Crystal  Space group  Functional  Remark  Result
Ga₅P₃Sb₂  #44  DFT-PBEsol  -  cell volume (20 atoms) 462.8 Å³
BiTe  Fm-3m  LAK  -  unit cell volume 291.1 Å³; number of formula units Z 4
GdScS₃  #62  r2SCAN+D3  -  volume of the conventional unit cell (20 atoms) 423.8 Å³
MgSc₂SnO₆  #164  MACE-MPA-0 (machine-learned potential)  doubtful: it relaxed to a cell whose proportions differ from the given one's by over 8%  volume of the conventional unit cell (Z = 1) 134.5 Å³
Cu₃Mo₄O₁₂  #204  DFT-PBEsol  -  cell volume 405.8 Å³; number of formula units Z 2; volume per atom 10.68 Å³
Mn₆Fe₃Co₂Ni  #8  DFT-PBEsol  -  unit cell volume (24 atoms) 241.7 Å³
SnS₂  #227  DFT-HSE06  -  unit cell volume 1133 Å³; number of formula units Z 16
ScZnSi  #194  DFT-PBE  -  unit-cell volume (6 atoms) 100.1 Å³
Si2Sb2TeSe5  P1  optB86b-vdW  -  volume of the unit cell 273.7 Å³; number of atoms in the cell 10
TlNbOBr₄  #5  r2SCAN+rVV10  -  unit-cell volume (14 atoms) 378.4 Å³
TaPtZn₂  #99  HSE12  -  unit cell volume (Z = 1) 60.76 Å³; volume per atom 15.19 Å³
Mn₃Ni₂Be₂₀Al₅  #36  DFT-r2SCAN  -  cell volume V (120 atoms) 1103 Å³; volume per atom 9.190 Å³
Tb₃Au₃GeSb₃  #161  DFT-r2SCAN  -  unit cell volume (hexagonal axes, Z = 6) 1433 Å³; volume per atom 23.89 Å³
SiO₂  #82  PET-OMat-S+D3(BJ) (machine-learned potential)  -  volume of the conventional unit cell (24 atoms) 378.7 Å³
HgTe  F-43m  DFT-PBEsol  -  volume of the unit cell 276.2 Å³; number of formula units Z 4
Cu₂MnTe₂  #216  r2SCAN+rVV10  -  cell volume V 1712 Å³; number of formula units Z 16
MgGa₂SSe₃  #1  PBEsol+D3  -  conventional cell volume 164.0 Å³; number of formula units Z 1
SrTiWO6  F-43m  DFT-r2SCAN  -  unit cell volume (Z = 4) 460.8 Å³
MoBrCl₃  #71  HSEsol  -  unit cell volume (Z = 4) 526.4 Å³; volume per atom 26.32 Å³
SrBiPO₆  #149  DFT-HSE06  -  unit-cell volume 120.1 Å³; number of atoms in the cell 9
SrFe₂As₂  #139  DFT-PBE  doubtful  volume of the conventional unit cell 182.8 Å³; number of atoms in the cell 10
cubic Laves phase ZrMo₂  -  PET-MAD (a learned potential that was trained on r2SCAN), at its own relaxed structure and not DFT's  -  cell volume 440.6 Å³; number of atoms in the cell 24
TaVO₄  #31  DFT-PBEsol  -  volume of the unit cell (12 atoms) 131.4 Å³; volume per atom 10.95 Å³
RbKO  #216  vdW-DF-cx  -  volume of the unit cell (Z = 4) 277.0 Å³; volume per atom 23.08 Å³
NaLaSn₂O₆  #123  DFT-PBEsol  -  unit cell volume (Z = 1) 132.1 Å³
Fr₂MoOI₅  #107  DFT-HSE06  not the ground state  unit cell volume 820.9 Å³; number of atoms in the cell 18
NbW₂CN₂  #156  DFT-PBEsol  -  cell volume V (Z = 2) 148.1 Å³
BaAg₂As₂  #139  DFT-r2SCAN  -  volume of the unit cell (Z = 2) 235.3 Å³; volume per atom 23.53 Å³
zinc-blende GaSb  F-43m  revPBE  -  volume of the conventional unit cell (Z = 4) 245.2 Å³
MgHg2Zn2Te5  C222  DFT-HSE06  -  volume of the unit cell (40 atoms) 1296 Å³
MgZnO2  P3m1  PBE+D3(BJ)  -  volume of the conventional unit cell 47.94 Å³; number of atoms in the cell 4; volume per atom 11.98 Å³
Hg₃SSe₂  #156  DFT-PBEsol  -  cell volume (12 atoms) 334.1 Å³; volume per atom 27.85 Å³